First-principles data

When a (1 0 1)-oriented BaSrTi2O6 surface (P4/mmm) (outermost layer a half-occupied layer of BaO, subsurface TiO2, from the bulk band edges) is calculated with HSE06 hybrid DFT, the surface ionization energy is 6.4 eV.

We ran r²SCAN+rVV10 on a (0 2 1)-oriented C14H18O12S2Zn surface (P-1) (outermost layer H (out of C2HO3), subsurface H (out of 3 H), O, 3 H, 2 H (out of 3 H), C2O3 (out of C2HO3) and C2HO, from the bulk band edges) and found that its surface ionization energy is 5.9 eV.

When a (0 0 1)-oriented AgCuHgGeS4 surface (I-4) (outermost layer a half-occupied layer of AgCu, subsurface 2 S, from the bulk band edges) is calculated with HSE06 hybrid DFT, the surface ionization energy is 5.4 eV.

We ran r2SCAN meta-GGA on a (0001)-oriented La6Gd2O11 surface (P-3m1) and found that its surface ionization energy is 3.9 eV.

We ran GGA-PBEsol on the (110) surface of YNiF5 (C2/c) (10.1 Å film) (remark: not the ground state) and found that its surface ionization energy is 7.0 eV.

We ran r²SCAN+D3(BJ) on a 2D sheet of Re2STe3 (P-1) (2 layers) and found that its surface ionization energy is 4.9 eV.

When a (0 1 0)-oriented TaNbO5 surface (P2_1/m) (5.7 Å film) is calculated with HSE06@PBE, the surface ionization energy is 7.3 eV.

We ran r²SCAN+D3(BJ) on a sheet of Hf3TiS5Se3 (Cm) (1 layer) and found that its surface ionization energy is 6.2 eV.